DFT results

compound  symmetry  system  method  remark  result  experiment
Ba6Sb2AsBr3  C2/m  -  r2SCAN+rVV10  -  number of electrons in occupied 5p states per Ba atom 6.0; centroid of the occupied Ba 5p PDOS (E_VBM = 0) -13.21 eV; number of electrons in occupied 5s states per Sb atom 1.8; centroid of the occupied Sb 5s PDOS (E_VBM = 0) -7.25 eV; number of electrons in occupied 5p states per Sb atom 5.0; centroid of the occupied Sb 5p PDOS (E_VBM = 0) -0.42 eV  -
ordered Cs0.5Na0.5MgSb  P4mm  -  PBEsol  doubtful  static k value 13.7  -
HfNi2Cu  I4/mmm  -  r²SCAN  -  real part of the dielectric function at 633 nm 6.1; imaginary part of the dielectric constant at a wavelength of 633 nm 26  -
Ba2As2Se5  P21  -  r2SCAN+rVV10  -  elastic tensor component C46 -0.4 GPa  -
monoclinic tantalum diarsenide (20-1) contact to orthorhombic Sr2Sn(001)  -  -  r2SCAN+rVV10 with HSE06 band edges  this method failed a lab check: a barrier's change between two metals on one substrate  n-type Schottky barrier height 0.61 eV; p-type Schottky barrier height -0.08 eV  -
CrMnWReTa4  Pm  SL with (m, n) = (2, 2)  PET-OMat-S (machine-learned potential)  -  bulk modulus 240 GPa  -
AgInTe2  I-42d  at 300 K  r2SCAN+rVV10  -  κL,a 1.6 W/m·K; κL along b 1.6 W/m·K; κL,c 1.7 W/m·K  thermal conductivity 0.015 W/(cm K), or 1.5 W/(m K) (chalcopyrite)
Sn2GaMg8  C2/m  -  r²SCAN  -  average volume of magnesium atoms by Bader partitioning 10.1 Å³; average volume of gallium atoms by Bader partitioning 52.9 Å³; average volume of tin atoms by Bader partitioning 55.8 Å³  -
Al3CuHf3Si2  P-62m  -  r²SCAN  -  Fermi-level DOS projected onto Hf 5d orbitals (per eV per Hf atom) 0.43; Fermi-level DOS projected onto Cu 3d orbitals (per eV per Cu atom) 0.029; Fermi-level DOS projected onto Al 3p orbitals (per eV per Al atom) 0.059; Fermi-level DOS projected onto Si 3p orbitals (per eV per Si atom) 0.031  -
MoNb2Te6  C2/m  -  r2SCAN+rVV10  -  exfoliation energy 22.9 meV/Å²; energy cost per atom of exfoliating a layer 88 meV atom⁻¹; interlayer binding energy for an energetically more favourable stacking 24.3 meV/Å²; density of states D(EF) of the free-standing layer 0.31 per eV per atom; monolayer work function 4.94 eV  -
ordered FeTe0.75Se0.25  P1  -  r2SCAN+rVV10  -  energy above the ground-state hull 0.0 meV atom⁻¹; atomization energy per atom 3.91 eV per atom; density ρ 5.94 g/cc; heat of formation with spin-orbit effects included -0.170 eV per atom  -
chalcopyrite CuAlS2  I-42d  -1.5% biaxial strain in the (110) plane  GLLB-SC  -  theoretical bandgap 3.87 eV  unstrained CuAlS2 (chalcopyrite, I-42d): band gap 3.5 eV (direct)
Al2Cu7O10  C2/m  -  PBEsol  -  density ρ 5.61 g/cc; decomposition energy ΔEd (compound minus competing phases) 57 meV atom⁻¹; DOS at EF 0.42 per eV per atom  -
Pd3Ca2O8  C2/m  -  r²SCAN  -  mean linear thermal expansion coefficient at room temperature within the full quasi-harmonic approximation (r2SCAN) 6.0 ppm/K; r²SCAN fraction of the positive part of CTE(300 K) compensated by modes with γi < 0 5 %  -
CdCaSrAs2  Cmc21  -  HSE06  -  theoretical bandgap 1.38 eV  -
ZrNiRhAl  F-43m  -  r²SCAN  -  solar absorptance of an opaque sample 48 %; luminous transmittance of a 10 nm thick film 32 %; average interband dielectric loss factor ε″ over the 800–2500 nm band 51  -
Ca2BiSb2  P4/mbm  -  r2SCAN+rVV10  -  D(EF) 0.53 per eV per atom  -
P4/nmm BaHI(001) on I4/mmm Sr4As2O(001)  -  -  r2SCAN+rVV10  -  work of interfacial separation 0.420 J m-2; smallest cross-interface atomic separation 3.26 angstrom; interface dipole barrier 0.164 eV  -
BiLu2O2  I4/mmm  -  r2SCAN+rVV10  -  G-modulus 40 GPa; Young's modulus of elasticity 104 GPa  -
Ni2Mg2Y  I4/mmm  -  r²SCAN  -  bulk modulus 77 GPa  -
ordered CuGa0.5Al0.5S2  I-4  -  HSE06 with spin-orbit coupling where it matters, averaged at 300 K, over all directions  -  HSE06 mean hole effective mass mh* 1.14 mₑ  -
AgBaSeF  P4/nmm  electron transport  r2SCAN with spin–orbit coupling  -  thermoelectric power at 900 K and a carrier density of 1e+18 cm⁻³ -505 μV/K; thermoelectric power at 900 K and a carrier density of 1e+19 cm⁻³ -310 μV/K; thermoelectric power at 900 K and a carrier density of 1e+20 cm⁻³ -135 μV/K  -
delta-UO3  -  Cu_i center, μi fixed by the host's decomposition phases  r2SCAN with HSE06 band edges  further charges may be stable; The perfect crystal gains by a distortion that a defect or a carrier set off in another calculation, so it is probably unstable at 0 K, and these numbers are for the undistorted form  defect formation energy ΔHD,q (q = +3, EF = EV) -4.25 eV; defect formation energy ΔHD,q (q = +2, EF = EV) -3.22 eV  -
SrO2  I4/mmm  positive charge carriers (holes)  HSE06 with spin–orbit coupling  -  (S²σ/τ)_max at room temperature 19 ×10¹⁰ W/(m K² s); (S²σ/τ)_max at T = 600 K 49 ×10¹⁰ W/(m K² s); (S²σ/τ)_max at T = 900 K 76 ×10¹⁰ W/(m K² s)  -